{"formula": "Hf5Bi4", "sg": "I4/m", "xc": "HSE06", "theoretical band gap E_g [eV]": 0.00}
{"formula": "MgLuCu2", "sg": "Fm-3m", "xc": "LDA", "D(E) averaged from about 0.2 eV below to about 0.2 eV above E_F [states/eV per atom]": 0.680, "average band velocity magnitude at E_F [10⁵ m/s]": 5.247}
{"formula": "Pd4Pt2In", "sg": "C2/m", "xc": "r²SCAN", "bulk modulus B [GPa]": 194}
{"formula": "Sc3Ru5Si2", "sg": "P4/mbm", "xc": "r²SCAN", "V_zz(Si) [×10²¹ V/m²]": 0.79, "asymmetry parameter η of the Si EFG tensor": 0.23}
{"formula": "Mo2N/Si(110) contact", "xc": "r²SCAN", "γ_int [J m⁻²]": 1.35}
{"formula": "Tl2GeSe3", "sg": "P-1", "xc": "r2SCAN+rVV10 shifted to the HSE06 gap", "theoretical absorption onset relative to the band gap [eV]": 0.30, "direct absorption onset at α = 10 μm⁻¹ [eV]": 2.27, "absorption coefficient at 589 nm from direct transitions [per μm]": 5.0, "ideal solar conversion efficiency of a 0.5 micron thick PV cell without phonon-assisted absorption [%]": 20.9}
{"formula": "Li2RhH4", "sg": "I4/mmm", "xc": "r²SCAN", "R at λ = 450 nm [%]": 50, "R at λ = 550 nm [%]": 53, "R at λ = 633 nm [%]": 39, "R at λ = 650 nm [%]": 35}
{"formula": "Mo2SnPb3", "sg": "Fmm2", "xc": "r2SCAN+SOC", "ΔE_f [eV per atom]": 0.31}